YbIn2 in P63/mmc
functional: r2SCAN
interband imaginary permittivity ε″ at 0.5 eV: 34
interband imaginary permittivity ε″ at 0.75 eV: 25
interband imaginary permittivity ε″ at 1 eV: 21
interband imaginary permittivity ε″ at 1.25 eV: 27
interband imaginary permittivity ε″ at 1.5 eV: 18
interband imaginary permittivity ε″ at 2 eV: 50

alpha-indium monochloride in P213
functional: rVV10
enthalpy of formation: -1.0 eV atom⁻¹
experimental value: formation enthalpy = -186 kJ/mol (cubic)

Mn2SnSe4 in I-42m, on the lattice of Mn2GeSe4
functional: r2SCAN
remark: doubtful: it relaxed to a cell whose proportions differ from the given one's by over 8%
arithmetic mean of the Voigt and Reuss shear moduli: 12.19 GPa
E_Hill: 32.69 GPa
maximum atom-resolved spin moment: 4.315 Bohr magnetons
ν (Hill average): 0.341
longitudinal sound speed in the polycrystalline material: 3.211 km s⁻¹

rhombohedral LiNi8O9 in R-3, double counting: following, bands: r2scan, kelvin: 600, wavelength: 5000
functional: r²SCAN+DMFT at 600 K with no U on the anions
paramagnetic gap from the DMFT optics calculation: 0.0 eV
DMFT reflectance at 5000 nm: 74 %
DMFT absorption coefficient at 5000 nm: 15.0 per μm
DMFT optical spectral weight below 0.5 eV relative to band theory: 10 %
DMFT solar absorptance of a flat surface: 81 %
light transmittance τ_v (metal film, thickness 10 nm, DMFT): 85 %

NaBaAs2 in Pnma
functional: r²SCAN+rVV10
reflectivity (450 nm): 35 %
reflectivity (550 nm): 30 %
reflectivity (633 nm): 25 %
reflectivity (650 nm): 27 %

ScMg2Pd3 in Cmmm
functional: r2SCAN
ħω_p (intraband, unscreened): 5.25 eV
minimum unscreened ħω_p over polarizations: 4.13 eV
ħω of the lowest plasmon: 9.11 eV
−ε′/ε″ (633 nm): 0.91
absorptance averaged over the solar spectrum in the opaque limit: 32 %
visible transmittance T_vis at a film thickness of 10 nm: 43 %

ScOsH5 in Cmcm
functional: r2SCAN
calculated lowest direct bandgap: 1.57 eV
calculated electronic band gap E_g with SOC included: 1.25 eV

BaPbP2O7 in Pnma
functional: r2SCAN
ΔE(VB1–VB2): 0.00 eV

rutile MgF2 in P42/mnm
functional: r2SCAN
bulk modulus: 105 GPa
experimental value: bulk modulus = 99.1 GPa

cubic ScPt3(111)/quartz-type AlAsO4(0001) interface
functional: r²SCAN+rVV10
d_min (film–substrate): 1.99 Å
interface dipole: 0.09 eV

orthorhombic amminetrihydridoboron in Cmc21
functional: r²SCAN+rVV10
phonon free energy F_ph(50 K): 245 meV/atom
phonon free energy F_ph(100 K): 244 meV/atom
phonon free energy F_ph(200 K): 239 meV/atom
phonon free energy F_ph(298 K): 231 meV/atom
phonon free energy F_ph(600 K): 189 meV/atom
phonon free energy F_ph(1000 K): 99 meV/atom

monoclinic GeWO4 in C2/c
functional: r²SCAN+U shifted to the HSE06 gap
refractive index in the long-wavelength limit: 2.52
electronic part of the relative permittivity (ε_el): 6.37
589 nm refractive index: 2.73
Δn (long-wavelength limit): 0.460
Δn at 589 nm: 0.624
optical absorption edge at 1 μm⁻¹ (direct transitions only): 2.66 eV